DFT results

Ca4Au3Ga in #25; r2SCAN; E_hull 25 meV atom⁻¹; cohesive energy Ec 3.43 eV/atom; DOS at the Fermi level 0.64 per eV per atom; bare electronic specific heat coefficient γ 12.00 mJ/(mol K²); ρ_calc 6.72 g/cm^3; DFT+SOC formation energy -0.758 eV/atom
NaNi3(CO3)4 in R32; r2SCAN+U; E_hull 35 meV atom⁻¹; DOS at the Fermi level 0.25 per eV per atom; bare electronic specific heat coefficient γ 11.8 mJ/(mol K²); ρ_calc 3.71 g/cm^3